First-principles data

| formula | symmetry | method | result |
|---|---|---|---|
| K4Zn2SnGe | Amm2, no. 38 | DFT-r2SCAN | energy above hull 0.0 meV/atom; cohesive energy 1.92 eV/atom; density 2.98 g/cm³; formation energy with spin-orbit coupling -0.231 eV/atom |
| cubic perovskite AgNiF3 | Pm-3m | r2SCAN+U | energy above hull 27 meV/atom; density 6.03 g/cm³ |
| KScVCl6 | P-31c, no. 163 | r2SCAN+U+rVV10 | energy above hull 6 meV/atom; density 2.37 g/cm³ |
| RbAg2AsO4 | I-42m | DFT-r2SCAN | energy above hull 0.0 meV/atom; cohesive energy 3.73 eV/atom; density 5.74 g/cm³ |
| Fr3H2F | Immm | r2SCAN+rVV10 | energy above hull 3 meV/atom; density 6.18 g/cm³; formation energy with spin-orbit coupling -1.096 eV/atom |
| C11H19NO6 | P-1, no. 2 | r2SCAN+rVV10 | energy above hull 96 meV/atom; cohesive energy 4.58 eV/atom; density 1.48 g/cm³ |
| FrGd2F7 | Cmmm, no. 65 | DFT-r2SCAN | energy above hull 0.0 meV/atom; density 5.89 g/cm³; formation energy with spin-orbit coupling -4.094 eV/atom |
| Tl4SrZn3F12 | Im-3m, no. 229 | DFT-r2SCAN | energy above hull 38 meV/atom; cohesive energy 3.80 eV/atom; density 7.13 g/cm³; formation energy with spin-orbit coupling -2.509 eV/atom |
| Cm2Cl3 | C2/m | r2SCAN+rVV10 | energy above hull 40 meV/atom; cohesive energy 4.51 eV/atom; density 7.37 g/cm³; net moment 0.00 μB per formula unit; formation energy with spin-orbit coupling -2.035 eV/atom |
| La5Nb2O12 | C2/m, no. 12 | DFT-r2SCAN | energy above hull 13 meV/atom; cohesive energy 7.03 eV/atom; density 5.99 g/cm³ |
| Rb5NaF6 | C2/m, no. 12 | DFT-r2SCAN | energy above hull 42 meV/atom; cohesive energy 3.68 eV/atom; density 3.79 g/cm³ |
| BaFe2Nb2(PO4)6 | R3, no. 146 | r2SCAN+U | energy above hull 17 meV/atom; density 3.49 g/cm³ |